First-principles data

crystal & space group & theory & result \\
\hline
intermetallic LaPdBi & No. 186 & r²SCAN+rVV10 & interband ε2 (0.5 eV) 11; interband ε2 (0.75 eV) 6.8; interband ε2 (1 eV) 6.3; interband ε2 (1.25 eV) 10; interband ε2 (1.5 eV) 15; interband ε2 (2 eV) 30 \\
CaMnNiAs$_{2}$ (calcium manganese nickel arsenide) & No. 119 & r2SCAN & interband ε2 (3 eV) 9.7; interband ε2 (5 eV) 7.5 \\
Y$_{8}$GaP$_{3}$Te$_{4}$ & No. 166 & r²SCAN+rVV10 & interband ε2 (0.5 eV) 9.1; interband ε2 (0.75 eV) 9.9; interband ε2 (1 eV) 12; interband ε2 (1.25 eV) 8.9; interband ε2 (1.5 eV) 8.1; interband ε2 (2 eV) 5.0 \\
intermetallic Ag$_{3}$Cd$_{4}$ & No. 71 & r2SCAN & interband ε2 (0.5 eV) 10; interband ε2 (0.75 eV) 3.7; interband ε2 (1 eV) 3.0; interband ε2 (1.25 eV) 8.8; interband ε2 (1.5 eV) 16; interband ε2 (2 eV) 15 \\